First-principles data

Calculations on a film of crystalline W3YN4 on a-ZrO2, interfacial oxygen 4.5 nm⁻² with r²SCAN with HSE06 band edges (remark: a learned potential made the glass; doubtful) yield a hole barrier of 3.701 eV. With r²SCAN with HSE06 band edges, we obtain for a film of crystalline Au3W on a-ZrO2, interfacial oxygen 2 nm⁻² (remark: a learned potential made the glass; doubtful) a hole barrier of 3.062 eV. Calculations on a film of Al3Mg on a-Al2O3 with r²SCAN with HSE06 band edges (remark: a learned potential made the glass; doubtful) yield a hole barrier of 4.84 eV. Calculations on largely disordered TlW on amorphous HfSiO4 with 2 O/nm² between them with r²SCAN with HSE06 band edges (remark: a learned potential made the glass; doubtful) yield a hole barrier of 4.243 eV. With r²SCAN with HSE06 band edges, we obtain for a film of HfMn on a-HfO2 (remark: a learned potential made the glass; doubtful) a hole barrier of 4.283 eV. Calculations on amorphous La0.6Ga0.4O1.5 on GaN with r²SCAN with hybrid band edges (remark: a learned potential made the glass) yield a hole barrier of 0.789 eV. With r²SCAN+rVV10 with HSE06 band edges, we obtain for graphite/PbI2 monolayer (remark: this method failed a lab check: a barrier's change between two contacts, against spectra) a hole barrier of 2.373 eV. Calculations on a film of W3La on a-HfO2 with r²SCAN with HSE06 band edges (remark: a learned potential made the glass; doubtful) yield a hole barrier of 4.535 eV.